| Crystal | Space group | Functional | Result |
|---|---|---|---|
| MnNiAs2 | P-3m1 | r²SCAN | cell volume (4 atoms) 61.60 Å³; volume per atom 15.40 Å³ |
| Pb2GeS3 | P3m1 | MACE-MPA-0 (machine-learned potential) | unit cell volume 298.1 Å³; number of formula units Z 2 |
| zirconium aluminum nitride (Zr4AlN3) | P63/mmc | PBEsol | unit cell volume (Z = 2) 222.9 Å³ |
| lutetium boride (LuB) | P21/m | r2SCAN+D3(BJ) | cell volume V 64.99 Å³; number of formula units Z 2; volume per atom 16.25 Å³ |
| Sc2Fe3Si | P63/mmc | PBEsol | cell volume V 162.3 Å³; number of formula units Z 2 |
| BaBrCl | P4/nmm | r²SCAN | volume of the unit cell 213.9 Å³; number of atoms in the cell 6 |
| hafnium vanadium molybdenum nitride (Hf2VMoN2) | Amm2 | PET-OMat-S (machine-learned potential) | volume of the conventional unit cell 161.2 Å³; number of atoms in the cell 12 |
| La2CCl2 | P-3m1 | HSE06+D3(BJ) | unit cell volume 124.6 Å³; number of atoms in the cell 5 |
| Pt8Al intermetallic | I4/mmm | SevenNet-0 (machine-learned potential) | unit cell volume 279.8 Å³; number of formula units Z 2 |
| BaPbMo2O8 | I-4 | r²SCAN | cell volume V 380.4 Å³; number of atoms in the cell 24 |
| ferberite (WFeO4) | P2/c | LDA | unit cell volume 123.8 Å³; number of atoms in the cell 12 |
| NiAg | I41/amd | EAM (force field) | unit cell volume 116.3 Å³; number of atoms in the cell 8 |
| Ag2ZnSiTe4 | I-4 | HSE06 | unit-cell volume (Z = 2) 481.9 Å³ |
| AgSn2 intermetallic | Fm-3m | PBEsol | cell volume 297.8 Å³; number of atoms in the cell 12; volume per atom 24.82 Å³ |
| copper nickel sulfide (CuNi2S4) | Fd-3m | r²SCAN | volume of the conventional unit cell (Z = 8) 863.7 Å³ |
| Y2RhZn intermetallic | P4/mmm | PBEsol | cell volume V 82.16 Å³; number of formula units Z 1 |